Simulation summary

Calculations on cubic Fe3 Ni1 O4 [Pm3̄m, #221] with PBE yield a volume of the conventional unit cell of 79.14 Å³ and a number of atoms in the cell of 8.

With PET-OMAD-S (machine-learned potential), we obtain for cubic P1 Rh1 S1 [P2₁3, #198] a volume of the conventional unit cell (12 atoms) of 177.1 Å³ and a volume per atom of 14.76 Å³.

With LDA, we obtain for monoclinic Ca1 O2 [C2/c, #15] a volume of the conventional unit cell (12 atoms) of 140.0 Å³.

With r2SCAN+SOC, we obtain for tetragonal Ca1 Pt2 Sn1 V1 [I4̄m2, #119] a volume of the conventional unit cell of 199.3 Å³ and a number of formula units Z of 2.